## ZnBe2Te3 (Imm2)
r²SCAN results
conventional cell volume (12 atoms): 293.8 Å³
volume per atom: 24.48 Å³

## wurtzite GaSb
MACE-MPA-0 (machine-learned potential) results
conventional cell volume (4 atoms): 118.9 Å³
volume per atom: 29.72 Å³

## Zr7B10N2 (P-6m2)
r²SCAN results
conventional cell volume: 202.9 Å³
number of formula units Z: 1
volume per atom: 10.68 Å³

## orthorhombic CuS (Cmcm, no. 63)
PET-OMat-S (machine-learned potential) results
conventional cell volume (Z = 12): 407.0 Å³

## cubic WRu (Pm-3m, no. 221)
PET-OMat-S (machine-learned potential) results
conventional cell volume: 30.38 Å³
number of atoms in the cell: 2
volume per atom: 15.19 Å³

## orthorhombic BaPd₂In₅ (Immm, no. 71)
r²SCAN results
conventional cell volume: 391.4 Å³
number of formula units Z: 2

## ScInN2 (P3m1)
PET-OMat-S (machine-learned potential) results
conventional cell volume (4 atoms): 61.14 Å³

## Pt2AgSn (Fm-3m)
HSE06 results
conventional cell volume (16 atoms): 269.8 Å³

## cubic Li₃SbO₄ (P-43m, no. 215)
PBE results
conventional cell volume: 160.1 Å³
number of formula units Z: 1

## trigonal TaWV₂S₈ (P3m1, no. 156)
LDA results
remark: doubtful
conventional cell volume (Z = 1): 202.0 Å³
volume per atom: 16.84 Å³

## Mg2CdZnO4 (P3m1)
PBEsol results
conventional cell volume: 103.3 Å³
number of formula units Z: 1

## RhPt8 (I4/mmm)
MACE-MPA-0 (machine-learned potential) results
conventional cell volume (Z = 2): 279.6 Å³
volume per atom: 15.53 Å³

## tetragonal Cs₂VBr₂Cl₄ (I4/mmm, no. 139)
r2SCAN+U+rVV10 results
conventional cell volume: 543.4 Å³
number of atoms in the cell: 18
volume per atom: 30.19 Å³

## monoclinic LiGaSSe (Cc, no. 9)
HSE06 results
conventional cell volume: 346.7 Å³
number of atoms in the cell: 16
volume per atom: 21.67 Å³

## trigonal Sn₅S₃Se₇ (P3m1, no. 156)
SevenNet-0+D3(BJ) (machine-learned potential) results
conventional cell volume: 357.2 Å³
number of atoms in the cell: 15
volume per atom: 23.82 Å³

## GaBP2 (P-4m2)
PBE results
conventional cell volume (Z = 1): 63.56 Å³